First-principles data

r2SCAN with the gap of HSE06, with independent particles gives GaAl6Sb7 (No. 146) a maximum refractive index over all polarization directions at a wavelength of 1310 nm of 3.31.